{"formula": "BaP10", "sg": "Cmc21", "xc": "HSE06 with spin–orbit coupling", "ratio of electrical conductivity to relaxation time at 900 K without doping [×10¹⁸ per Ω m s]": 7.4e-05}
{"formula": "BaMgSi", "sg": "P4/nmm", "xc": "r2SCAN with spin–orbit coupling", "remark": "The undoped crystal's own electrons and holes change the coefficient by 10 μV/K or more up to 10²⁰ per cm³ at 300 K, up to 10²⁰ at 600 K and up to 10²¹ at 900 K, and the second set's often at heavier doping and lower temperature too. Those values hang on the overlap, and on giving electrons and holes the same relaxation time. r2SCAN can close a real gap. HSE06 gives these bands no gap", "ratio of electrical conductivity to relaxation time at 300 K without doping [×10¹⁸ per Ω m s]": 28, "ratio of electrical conductivity to relaxation time at 600 K without doping [×10¹⁸ per Ω m s]": 29, "ratio of electrical conductivity to relaxation time at 900 K without doping [×10¹⁸ per Ω m s]": 31}
{"formula": "Ag2GaAlO4", "sg": "P-3m1", "xc": "r2SCAN with spin–orbit coupling", "relaxation-time-normalized electrical conductivity of the undoped crystal parallel to the a axis at 900 K [×10¹⁸ per Ω m s]": 0.0015, "intrinsic σ/τ along c at 900 K [×10¹⁸ per Ω m s]": 0.0028}
{"formula": "ZnSiP", "sg": "C2/m", "xc": "HSE06 with spin–orbit coupling", "undoped σ/τ along the least conducting axis at 300 K [×10¹⁸ per Ω m s]": 0.00023, "undoped σ/τ along the least conducting axis at 600 K [×10¹⁸ per Ω m s]": 0.025, "undoped σ/τ along the least conducting axis at 900 K [×10¹⁸ per Ω m s]": 0.20}
{"formula": "MgCdTe2", "sg": "P3m1", "xc": "HSE06 with spin–orbit coupling", "ratio of electrical conductivity to relaxation time at 900 K without doping [×10¹⁸ per Ω m s]": 0.0011}
{"formula": "SnTe", "sg": "Pnma", "xc": "HSE06 with spin–orbit coupling", "intrinsic σ/τ along c at 300 K [×10¹⁸ per Ω m s]": 0.0014, "intrinsic σ/τ along c at 600 K [×10¹⁸ per Ω m s]": 0.12, "intrinsic σ/τ along c at 900 K [×10¹⁸ per Ω m s]": 0.64}
{"formula": "zirconium disulfide", "sg": "P63mc", "xc": "HSE06 with spin–orbit coupling", "relaxation-time-normalized electrical conductivity of the undoped crystal parallel to the a axis at 900 K [×10¹⁸ per Ω m s]": 0.00045, "intrinsic σ/τ along c at 900 K [×10¹⁸ per Ω m s]": 0.00036}
{"formula": "AgInZrS4", "sg": "Imma", "xc": "HSE06 with spin–orbit coupling", "ratio of electrical conductivity to relaxation time at 900 K without doping [×10¹⁸ per Ω m s]": 0.00095}
{"formula": "Cu2CdSnTe3S", "sg": "Cm", "xc": "r2SCAN with spin–orbit coupling", "remark": "The undoped crystal's own electrons and holes change the coefficient by 10 μV/K or more up to 10¹⁸ per cm³ at 300 K, up to 10¹⁹ at 600 K and up to 10²⁰ at 900 K, and the second set's often at heavier doping and lower temperature too. Those values, of which some even have their sign reversed, hang on the gap, and on giving electrons and holes the same relaxation time. r2SCAN usually makes a gap too narrow. HSE06 gives these bands a gap of 0.62 eV", "undoped σ/τ along the least conducting axis at 300 K [×10¹⁸ per Ω m s]": 0.085, "undoped σ/τ along the least conducting axis at 600 K [×10¹⁸ per Ω m s]": 0.81, "undoped σ/τ along the least conducting axis at 900 K [×10¹⁸ per Ω m s]": 2.3}
{"formula": "BiAsSe3", "sg": "P21/m", "xc": "HSE06 with spin–orbit coupling", "undoped σ/τ along the least conducting axis at 300 K [×10¹⁸ per Ω m s]": 0.0017, "undoped σ/τ along the least conducting axis at 600 K [×10¹⁸ per Ω m s]": 0.12, "undoped σ/τ along the least conducting axis at 900 K [×10¹⁸ per Ω m s]": 0.70}
{"formula": "BiMgO3", "sg": "P21/c", "xc": "r2SCAN with spin–orbit coupling", "undoped electrical conductivity over relaxation time along the best-conducting direction at 900 K [×10¹⁸ per Ω m s]": 0.0011, "undoped electrical conductivity normalised by relaxation time τ (second principal axis, 900 K) [×10¹⁸ per Ω m s]": 0.00099, "undoped σ/τ along the least conducting axis at 900 K [×10¹⁸ per Ω m s]": 0.00019}
{"formula": "SrAuScSe3", "sg": "P21/m", "xc": "r2SCAN with spin–orbit coupling", "remark": "The undoped crystal's own electrons and holes change the coefficient by 10 μV/K or more up to 10¹⁹ per cm³ at 300 K, up to 10²⁰ at 600 K and up to 10²⁰ at 900 K, and the second set's often at heavier doping and lower temperature too. Those values, of which some even have their sign reversed, hang on the gap, and on giving electrons and holes the same relaxation time. r2SCAN usually makes a gap too narrow. HSE06 gives these bands a gap of 0.50 eV", "undoped electrical conductivity over relaxation time along the best-conducting direction at 300 K [×10¹⁸ per Ω m s]": 1.5, "undoped electrical conductivity over relaxation time along the best-conducting direction at 600 K [×10¹⁸ per Ω m s]": 4.6, "undoped electrical conductivity over relaxation time along the best-conducting direction at 900 K [×10¹⁸ per Ω m s]": 8.4, "undoped electrical conductivity normalised by relaxation time τ (second principal axis, 300 K) [×10¹⁸ per Ω m s]": 0.41, "undoped electrical conductivity normalised by relaxation time τ (second principal axis, 600 K) [×10¹⁸ per Ω m s]": 2.2, "undoped electrical conductivity normalised by relaxation time τ (second principal axis, 900 K) [×10¹⁸ per Ω m s]": 4.9}
{"formula": "Ag2MgSnSe4", "sg": "I-42m", "xc": "HSE06 with spin–orbit coupling", "ratio of electrical conductivity to relaxation time at 600 K without doping [×10¹⁸ per Ω m s]": 0.00028, "ratio of electrical conductivity to relaxation time at 900 K without doping [×10¹⁸ per Ω m s]": 0.013}
{"formula": "TlBSe3", "sg": "Cc", "xc": "r2SCAN with spin–orbit coupling", "remark": "The undoped crystal's own electrons and holes change the coefficient by 10 μV/K or more up to 10¹⁸ per cm³ at 900 K, and the second set's often at heavier doping and lower temperature too. Those values hang on the gap, and on giving electrons and holes the same relaxation time. r2SCAN usually makes a gap too narrow. HSE06 gives these bands a gap of 1.56 eV", "ratio of electrical conductivity to relaxation time at 600 K without doping [×10¹⁸ per Ω m s]": 0.00018, "ratio of electrical conductivity to relaxation time at 900 K without doping [×10¹⁸ per Ω m s]": 0.010}
{"formula": "TbCu4In", "sg": "F-43m", "xc": "HSE06", "ratio of electrical conductivity to relaxation time at 300 K without doping [×10¹⁸ per Ω m s]": 13, "ratio of electrical conductivity to relaxation time at 600 K without doping [×10¹⁸ per Ω m s]": 19, "ratio of electrical conductivity to relaxation time at 900 K without doping [×10¹⁸ per Ω m s]": 28}
{"formula": "black phosphorus", "sg": "Cmce", "xc": "r2SCAN with spin–orbit coupling", "remark": "The undoped crystal's own electrons and holes change the coefficient by 10 μV/K or more up to 10¹⁹ per cm³ at 300 K, up to 10¹⁹ at 600 K and up to 10²⁰ at 900 K, and the second set's often at heavier doping and lower temperature too. Those values, of which some even have their sign reversed, hang on the gap, and on giving electrons and holes the same relaxation time. r2SCAN can close a real gap. HSE06 gives these bands a gap of 0.41 eV", "relaxation-time-normalized electrical conductivity of the undoped crystal parallel to the a axis at 300 K [×10¹⁸ per Ω m s]": 0.096, "relaxation-time-normalized electrical conductivity of the undoped crystal parallel to the a axis at 600 K [×10¹⁸ per Ω m s]": 0.48, "relaxation-time-normalized electrical conductivity of the undoped crystal parallel to the a axis at 900 K [×10¹⁸ per Ω m s]": 1.5, "conductivity-to-relaxation-time ratio (undoped, b direction, 300 K) [×10¹⁸ per Ω m s]": 0.39, "conductivity-to-relaxation-time ratio (undoped, b direction, 600 K) [×10¹⁸ per Ω m s]": 1.4, "conductivity-to-relaxation-time ratio (undoped, b direction, 900 K) [×10¹⁸ per Ω m s]": 3.2}
{"formula": "BiAuSeS", "sg": "R3m", "xc": "HSE06 with spin–orbit coupling", "ratio of electrical conductivity to relaxation time at 600 K without doping [×10¹⁸ per Ω m s]": 0.011, "ratio of electrical conductivity to relaxation time at 900 K without doping [×10¹⁸ per Ω m s]": 0.18}
{"formula": "Ag5(AsO4)F2", "sg": "Amm2", "xc": "r2SCAN with spin–orbit coupling", "remark": "The undoped crystal's own electrons and holes change the coefficient by 10 μV/K or more up to 10²⁰ per cm³ at 300 K, up to 10²⁰ at 600 K and up to 10²¹ at 900 K, and the second set's often at heavier doping and lower temperature too. Those values, of which some even have their sign reversed, hang on the gap, and on giving electrons and holes the same relaxation time. r2SCAN usually makes a gap too narrow. HSE06 gives these bands a gap of 1.15 eV", "intrinsic σ/τ along c at 300 K [×10¹⁸ per Ω m s]": 0.74, "intrinsic σ/τ along c at 600 K [×10¹⁸ per Ω m s]": 2.9, "intrinsic σ/τ along c at 900 K [×10¹⁸ per Ω m s]": 5.8}
{"formula": "cubic silver(I) oxide", "xc": "HSE06 with spin–orbit coupling", "ratio of electrical conductivity to relaxation time at 600 K without doping [×10¹⁸ per Ω m s]": 0.00021, "ratio of electrical conductivity to relaxation time at 900 K without doping [×10¹⁸ per Ω m s]": 0.011}
{"formula": "NaCu3Te2", "sg": "R-3m", "xc": "HSE06 with spin–orbit coupling", "ratio of electrical conductivity to relaxation time at 600 K without doping [×10¹⁸ per Ω m s]": 0.0012, "ratio of electrical conductivity to relaxation time at 900 K without doping [×10¹⁸ per Ω m s]": 0.030}
{"formula": "Sn4SeS3", "sg": "Pm", "xc": "HSE06 with spin–orbit coupling", "undoped electrical conductivity over relaxation time along the best-conducting direction at 600 K [×10¹⁸ per Ω m s]": 0.00059, "undoped electrical conductivity over relaxation time along the best-conducting direction at 900 K [×10¹⁸ per Ω m s]": 0.024, "undoped electrical conductivity normalised by relaxation time τ (second principal axis, 600 K) [×10¹⁸ per Ω m s]": 0.00042, "undoped electrical conductivity normalised by relaxation time τ (second principal axis, 900 K) [×10¹⁸ per Ω m s]": 0.017, "undoped σ/τ along the least conducting axis at 600 K [×10¹⁸ per Ω m s]": 0.00015, "undoped σ/τ along the least conducting axis at 900 K [×10¹⁸ per Ω m s]": 0.0080}
{"formula": "GaSe2", "sg": "P-1", "xc": "HSE06 with spin–orbit coupling", "ratio of electrical conductivity to relaxation time at 900 K without doping [×10¹⁸ per Ω m s]": 0.0033}
{"formula": "Ba2GaGeN", "sg": "P21/m", "xc": "r2SCAN with spin–orbit coupling", "remark": "The undoped crystal's own electrons and holes change the coefficient by 10 μV/K or more up to 10¹⁹ per cm³ at 300 K, up to 10²⁰ at 600 K and up to 10²⁰ at 900 K, and the second set's often at heavier doping and lower temperature too. Those values hang on the gap, and on giving electrons and holes the same relaxation time. r2SCAN usually makes a gap too narrow. HSE06 gives these bands a gap of 0.37 eV", "ratio of electrical conductivity to relaxation time at 300 K without doping [×10¹⁸ per Ω m s]": 0.44, "ratio of electrical conductivity to relaxation time at 600 K without doping [×10¹⁸ per Ω m s]": 3.3, "ratio of electrical conductivity to relaxation time at 900 K without doping [×10¹⁸ per Ω m s]": 7.6}
{"formula": "Cd2TeSe", "sg": "R3m", "xc": "HSE06 with spin–orbit coupling", "relaxation-time-normalized electrical conductivity of the undoped crystal parallel to the a axis at 600 K [×10¹⁸ per Ω m s]": 0.0015, "relaxation-time-normalized electrical conductivity of the undoped crystal parallel to the a axis at 900 K [×10¹⁸ per Ω m s]": 0.034, "intrinsic σ/τ along c at 600 K [×10¹⁸ per Ω m s]": 0.0011, "intrinsic σ/τ along c at 900 K [×10¹⁸ per Ω m s]": 0.026}